DFT results

With DFT (LDA), we obtain for NiMo6S8 (#148) a magnetic moment of 0.21 μB per formula unit.
With DFT-r2SCAN, we obtain for Pt3BaO4 (#223) a magnetic moment of 0.00 μB per formula unit.